Ge–AlAsP (P content 43.75%) heterointerface on a (110) Ge substrate / HSE06 + SOC / hole barrier from the first layer into the second: 1.398 eV / calculated first layer's gap: 0.716 eV / calculated second layer's gap: 1.990 eV
TiSnSe3(102) in #62 / r²SCAN+rVV10 (remark: may be polar) / surface energy: 0.30 J/m²
Hf3S5 in #4 / r²SCAN+rVV10 / volume: 20.7 Å³ per atom
C10H12Br4Cl2CuN2O in #2 / r²SCAN+rVV10 / magnetic moment: 0.03 μB per atom
ScTiRh2 in #123 / r²SCAN / quadrupole coupling size (Ti): 1.29 MHz / highest NQR line (Ti): 0.276 MHz / field gradient Vzz (Rh): 1.02 ×10²¹ V/m² / field gradient's asymmetry (Rh): 0.00
CaNiP2O7 in #2 / r²SCAN+U / elastic constant (C45): -8.7 GPa / elastic constant (C46): 5.2 GPa / elastic constant (C56): 11.4 GPa
KLaGeSe4 in #4 / r²SCAN / powder d: 8.44 pm/V / largest d with pump and harmonic polarised alike: 20.3 pm/V / Miller ratio: 0.103 pm/V
ZnBeSe2 in I-42d, Li on Zn's site / HSE (remark: further charges may be stable) / transition level above valence band (0/-1): 0.10 eV / transition level below conduction band (0/-1): 3.51 eV
Y3In3ZrSe8 in #166 / r²SCAN + SOC / r2SCAN gap with the coupling: 0.21 eV
NbMoSi2 in #156 / PET-OMat-S (machine-learned potential) (remark: without LO-TO splitting) / highest zone-center phonon: 436 cm⁻¹
La6Zn2N in #14 / r²SCAN / density: 6.11 g/cm³
CaZnPb in #194 / r²SCAN / field gradient Vzz (Ca): 0.21 ×10²¹ V/m² / field gradient's asymmetry (Ca): 0.00 / quadrupole coupling size (Ca): 0.204 MHz / highest NQR line (Ca): 0.044 MHz / field gradient Vzz (Zn): 7.82 ×10²¹ V/m² / field gradient's asymmetry (Zn): 0.00
FrCuInF6 in Imma / r²SCAN / mean Bader basin volume (Fr): 43.1 Å³ / mean Bader basin volume (Cu): 8.7 Å³ / mean Bader basin volume (In): 11.2 Å³ / mean Bader basin volume (F): 15.4 Å³
rhombohedral yttrium oxide fluoride, zirconium hopping between interstitial positions, charge state +2, unpaired electrons: 2 / HSE (remark: In r2SCAN the search met a form with two or more host atoms on other elements' sites, 4.4 eV under the path's top; If the spin changes on the way, to 0 unpaired electrons, the barrier in r2SCAN could be as low as 4.44 eV; If the spin changes on the way, to 0 unpaired electrons, the barrier in HSE06 could be as low as 4.43 eV) / migration barrier (within the (0 0 1) plane): 4.62 eV
Ti2MoMn2AlC4 in #187, double counting: fixed, bands: r2scan, kelvin: 600 / r²SCAN+DMFT at 600 K with a fixed double counting, paramagnetic / paramagnet's gap by DMFT: 0.0 eV / paramagnet's largest lasting local moment along one axis by DMFT: 1.14 μB / largest instantaneous local moment along one axis by DMFT: 2.18 μB
Cs2CaZnF6 in #164 / r²SCAN / electron mass (in the ab plane): 0.56 m_e / electron mass (along c): 0.50 m_e
SrCoNi2 in #166 / r²SCAN / volume: 18.6 Å³ per atom
BaCu4Si2 in I4/mcm / r²SCAN / wavelength (dip in reflectance): 670 nm / reflectance (dip in reflectance): 36 %
Pnma TlAgTe(001) on R-3m Ba3V2O8(0001) / r²SCAN+rVV10 / work of separation: 0.464 J/m² / shortest distance across: 2.50 Å / interface dipole: 1.88 eV
MoMnPt6 in #123 / r²SCAN+DMFT at 600 K with a fixed double counting / magnetic ions' share of the states at the poorer edge of the gap by DMFT, taken as 0 if there is no gap or a wide band sets it: 0.00 % / mean lasting moment of the Mn atoms by DMFT: 4.08 μB
MgIn2SnAs4 in #121, missing indium atom (v_In), in the growth that favours it most / r²SCAN+rVV10 with HSE06 band edges (remark: further charges may be stable) / formation energy with Fermi level at valence band top (charge +1): 1.70 eV / formation energy with Fermi level at valence band top (charge 0): 2.52 eV / formation energy with Fermi level at valence band top (charge -1): 3.38 eV / formation energy with Fermi level at valence band top (charge -2): 4.26 eV / formation energy with Fermi level at valence band top (charge -3): 4.99 eV
NaBi3O4At2 in #38 / r²SCAN shifted to the HSE06 gap + SOC / refractive index at long wavelengths: 2.79 / electronic permittivity: 7.79 / refractive index at 589 nm: 2.95 / birefringence at long wavelengths: 0.328 / birefringence at 589 nm: 0.137 / onset of direct absorption at 1 per μm: 1.08 eV
Cs2Li2GeO4 in #2 / r²SCAN shifted to the HSE06 gap / refractive index at long wavelengths: 1.72 / electronic permittivity: 2.95 / refractive index at 589 nm: 1.74 / birefringence at long wavelengths: 0.019 / birefringence at 589 nm: 0.020 / Abbe number: 46
Ga4BiSb3 in R3m / r²SCAN, with independent particles / film's extinction coefficient k at 365 nm: 2.32 / film's refractive index n at 365 nm: 4.02